r2SCAN gives HfZrFe<sub>4</sub> (F-43m, No. 216) a magnetic moment per formula unit of 7.25 μB. r2SCAN gives EuGa<sub>4</sub> (I4/mmm, No. 139) a magnetic moment of 6.93 μB per formula unit. r2SCAN predicts that Sr<sub>2</sub>Rh<sub>4</sub>InBi<sub>3</sub> (P-4m2, No. 115) has a total spin moment of 0.00 μB/formula unit. r2SCAN predicts that Co<sub>2</sub>NiGa<sub>2</sub> (Cmcm, No. 63) has a magnetic moment of 2.7 μB/formula unit. r2SCAN gives BaCu<sub>3</sub>SbO<sub>5</sub> (C2/m, No. 12) a total magnetic moment of 0.00 μB/formula unit. r2SCAN+rVV10 gives RbBrCl<sub>2</sub> (Pnma, No. 62) a magnetic moment per formula unit of 0.00 μB. r2SCANh gives Ca<sub>4</sub>Ge<sub>3</sub>O<sub>10</sub> (Cmce, No. 64) a total magnetic moment of 0.00 μB/formula unit. PBEsol gives chromium(III) phosphide (P6<sub>3</sub>/mmc, No. 194) (remark: other calculations of this phase find no net moment) a total magnetic moment of 1.14 μB/formula unit. r2SCAN+rVV10 predicts that EuZn<sub>2</sub>P<sub>2</sub> (P-3m1, No. 164) has a magnetic moment per formula unit of 7.0 μB. r2SCAN predicts that TaBeB (P-6m2) has a total spin moment of 0.00 μB/formula unit. r2SCAN predicts that La<sub>4</sub>P<sub>3</sub>S (Cmmm, No. 65) has a net magnetic moment of 0.00 μB/formula unit. r2SCAN+U gives NaCdCrF<sub>5</sub> (Pmmm, No. 47) a magnetic moment of 0.00 μB/formula unit.